formula & space group & functional & result \\
\hline
SrLaIr & P21/m & DFT-r2SCAN & energy above the hull (EAH) 23 meV/atom; energy of cohesion 4.79 eV atom⁻¹; DOS at the Fermi level 0.43 per eV per atom; band-structure Sommerfeld coefficient γ$_{band}$ 3.00 mJ/(mol K²); ρ 7.21 g/cm^3; formation energy with SOC -0.480 eV atom⁻¹ \\
HfPd$_3$Zr & C2/m & DFT-r2SCAN & energy above the hull (EAH) 93 meV/atom; energy of cohesion 5.55 eV atom⁻¹; DOS at the Fermi level 0.62 per eV per atom; band-structure Sommerfeld coefficient γ$_{band}$ 7.25 mJ/(mol K²); ρ 11.19 g/cm^3; formation energy with SOC -0.676 eV atom⁻¹ \\
Ga$_9$MgSc$_2$ & P4/mmm & DFT-r2SCAN & energy above the hull (EAH) 43 meV/atom; energy of cohesion 3.28 eV atom⁻¹; DOS at the Fermi level 0.41 per eV per atom; band-structure Sommerfeld coefficient γ$_{band}$ 11.5 mJ/(mol K²); ρ 5.99 g/cm^3 \\
Al$_8$SrY$_3$ & P3m1 & DFT-r2SCAN & energy above the hull (EAH) 48 meV/atom; energy of cohesion 4.04 eV atom⁻¹; DOS at the Fermi level 0.59 per eV per atom; band-structure Sommerfeld coefficient γ$_{band}$ 16.6 mJ/(mol K²); ρ 3.76 g/cm^3 \\
GaIn$_2$Sr & P4/nmm & DFT-r2SCAN & energy above the hull (EAH) 113 meV/atom; energy of cohesion 2.75 eV atom⁻¹; DOS at the Fermi level 0.38 per eV per atom; band-structure Sommerfeld coefficient γ$_{band}$ 3.52 mJ/(mol K²); ρ 5.82 g/cm^3 \\
Pt$_2$SeTe$_3$Y$_6$ & C2/m & r2SCAN+rVV10 & energy above the hull (EAH) 29 meV/atom; energy of cohesion 5.62 eV atom⁻¹; DOS at the Fermi level 0.50 per eV per atom; band-structure Sommerfeld coefficient γ$_{band}$ 14.0 mJ/(mol K²); ρ 7.12 g/cm^3; formation energy with SOC -1.576 eV atom⁻¹ \\
GeSc$_4$Se$_3$ & I4/mmm & DFT-r2SCAN & energy above the hull (EAH) 0.0 meV/atom; energy of cohesion 5.11 eV atom⁻¹; DOS at the Fermi level 0.41 per eV per atom; band-structure Sommerfeld coefficient γ$_{band}$ 7.84 mJ/(mol K²); ρ 4.95 g/cm^3 \\
Cu2GaTe2Se & Cc & r2SCAN+rVV10 & energy above the hull (EAH) 15 meV/atom; energy of cohesion 3.47 eV atom⁻¹; DOS at the Fermi level 0.42 per eV per atom; band-structure Sommerfeld coefficient γ$_{band}$ 5.94 mJ/(mol K²); ρ 6.06 g/cm^3; formation energy with SOC -0.299 eV atom⁻¹ \\
AgIn$_4$La$_5$ & P4/mmm & DFT-r2SCAN & energy above the hull (EAH) 20 meV/atom; energy of cohesion 3.78 eV atom⁻¹; DOS at the Fermi level 0.60 per eV per atom; band-structure Sommerfeld coefficient γ$_{band}$ 14.1 mJ/(mol K²); ρ 6.92 g/cm^3 \\
Ca$_2$GaZn & Fm$\bar{3}$m & DFT-r2SCAN & energy above the hull (EAH) 33 meV/atom; energy of cohesion 2.49 eV atom⁻¹; DOS at the Fermi level 0.48 per eV per atom; band-structure Sommerfeld coefficient γ$_{band}$ 4.56 mJ/(mol K²); ρ 3.68 g/cm^3 \\
N$_6$NbY$_3$Zr$_2$ & C2/m & DFT-r2SCAN & energy above the hull (EAH) 40 meV/atom; energy of cohesion 6.74 eV atom⁻¹; DOS at the Fermi level 0.32 per eV per atom; band-structure Sommerfeld coefficient γ$_{band}$ 9.1 mJ/(mol K²); ρ 6.73 g/cm^3 \\
C$_2$GeSc$_4$Sn & P$\bar{6}$m2 & DFT-r2SCAN & energy above the hull (EAH) 14 meV/atom; energy of cohesion 5.58 eV atom⁻¹; DOS at the Fermi level 0.22 per eV per atom; band-structure Sommerfeld coefficient γ$_{band}$ 4.08 mJ/(mol K²); ρ 4.70 g/cm^3; formation energy with SOC -0.771 eV atom⁻¹ \\
AgGa$_5$In$_2$ & P2$_1$/m & DFT-r2SCAN & energy above the hull (EAH) 100 meV/atom; energy of cohesion 2.66 eV atom⁻¹; DOS at the Fermi level 0.40 per eV per atom; band-structure Sommerfeld coefficient γ$_{band}$ 7.52 mJ/(mol K²); ρ 6.98 g/cm^3 \\
FeGaRhTa & F$\bar{4}$3m & DFT-r2SCAN & energy above the hull (EAH) 37 meV/atom; energy of cohesion 5.65 eV atom⁻¹; DOS at the Fermi level 0.30 per eV per atom; band-structure Sommerfeld coefficient γ$_{band}$ 2.88 mJ/(mol K²); ρ 12.06 g/cm^3; formation energy with SOC -0.430 eV atom⁻¹ \\
FeIrMg$_2$P$_2$ & Ibam & DFT-r2SCAN & energy above the hull (EAH) 148 meV/atom; energy of cohesion 4.17 eV atom⁻¹; DOS at the Fermi level 0.35 per eV per atom; band-structure Sommerfeld coefficient γ$_{band}$ 4.98 mJ/(mol K²); ρ 6.63 g/cm^3; formation energy with SOC -0.501 eV atom⁻¹ \\
AlAu$_3$ & C2/m & DFT-r2SCAN & energy above the hull (EAH) 38 meV/atom; energy of cohesion 3.68 eV atom⁻¹; DOS at the Fermi level 0.25 per eV per atom; band-structure Sommerfeld coefficient γ$_{band}$ 2.40 mJ/(mol K²); ρ 15.15 g/cm^3; formation energy with SOC -0.227 eV atom⁻¹ \\
CuMg$_4$Zn & I422 & DFT-r2SCAN & energy above the hull (EAH) 17 meV/atom; energy of cohesion 2.12 eV atom⁻¹; DOS at the Fermi level 0.30 per eV per atom; band-structure Sommerfeld coefficient γ$_{band}$ 4.32 mJ/(mol K²); ρ 3.38 g/cm^3 \\
Mg$_6$SrZn$_2$ & P4/mmm & DFT-r2SCAN & energy above the hull (EAH) 7 meV/atom; energy of cohesion 1.78 eV atom⁻¹; DOS at the Fermi level 0.45 per eV per atom; band-structure Sommerfeld coefficient γ$_{band}$ 9.54 mJ/(mol K²); ρ 2.87 g/cm^3 \\
BaNiSi & Pnma & DFT-r2SCAN & energy above the hull (EAH) 13 meV/atom; energy of cohesion 4.31 eV atom⁻¹; DOS at the Fermi level 0.64 per eV per atom; band-structure Sommerfeld coefficient γ$_{band}$ 4.56 mJ/(mol K²); ρ 5.03 g/cm^3 \\
MgRuSi & I4mm & DFT-r2SCAN & energy above the hull (EAH) 43 meV/atom; energy of cohesion 4.70 eV atom⁻¹; DOS at the Fermi level 0.08 per eV per atom; band-structure Sommerfeld coefficient γ$_{band}$ 0.60 mJ/(mol K²); ρ 5.84 g/cm^3 \\
Mg$_4$Ni$_5$Sn$_6$ & R3m & DFT-r2SCAN & energy above the hull (EAH) 5 meV/atom; energy of cohesion 3.55 eV atom⁻¹; DOS at the Fermi level 0.46 per eV per atom; band-structure Sommerfeld coefficient γ$_{band}$ 16.1 mJ/(mol K²); ρ 6.49 g/cm^3; formation energy with SOC -0.241 eV atom⁻¹ \\
CoNPdSr$_2$ & P4/mmm & DFT-r2SCAN & energy above the hull (EAH) 39 meV/atom; energy of cohesion 4.00 eV atom⁻¹; DOS at the Fermi level 0.16 per eV per atom; band-structure Sommerfeld coefficient γ$_{band}$ 1.85 mJ/(mol K²); ρ 5.75 g/cm^3 \\
VRh3Pt2 & Cmmm & DFT-r2SCAN & energy above the hull (EAH) 61 meV/atom; energy of cohesion 5.70 eV atom⁻¹; DOS at the Fermi level 0.83 per eV per atom; band-structure Sommerfeld coefficient γ$_{band}$ 11.70 mJ/(mol K²); ρ 14.7 g/cm^3; formation energy with SOC -0.306 eV atom⁻¹ \\
Nb3W & Fm-3m & DFT-r2SCAN & energy above the hull (EAH) 9 meV/atom; energy of cohesion 6.84 eV atom⁻¹; DOS at the Fermi level 1.06 per eV per atom; band-structure Sommerfeld coefficient γ$_{band}$ 9.96 mJ/(mol K²); ρ 11.07 g/cm^3; formation energy with SOC -0.013 eV atom⁻¹ \\